First-principles data

Calculations on Zr7Y (Fm-3m) with r²SCAN yield an interband imaginary permittivity ε″ at 3 eV of 15 and an interband imaginary permittivity ε″ at 5 eV of 6.4.
With r²SCAN, we obtain for CoCuSb2 (P-3m1) an interband imaginary permittivity ε″ at 0.5 eV of 48, an interband imaginary permittivity ε″ at 0.75 eV of 31, an interband imaginary permittivity ε″ at 1 eV of 27, an interband imaginary permittivity ε″ at 1.25 eV of 22, an interband imaginary permittivity ε″ at 1.5 eV of 25 and an interband imaginary permittivity ε″ at 2 eV of 20.
Calculations on InAu12Ag3 (P-6m2) with r²SCAN yield an interband imaginary permittivity ε″ at 0.5 eV of 75, an interband imaginary permittivity ε″ at 0.75 eV of 45, an interband imaginary permittivity ε″ at 1 eV of 24, an interband imaginary permittivity ε″ at 1.25 eV of 17, an interband imaginary permittivity ε″ at 1.5 eV of 8.8 and an interband imaginary permittivity ε″ at 2 eV of 4.7.
With r²SCAN, we obtain for Mg5Ga2Al (P63/mmc) an interband imaginary permittivity ε″ at 3 eV of 11 and an interband imaginary permittivity ε″ at 5 eV of 2.0.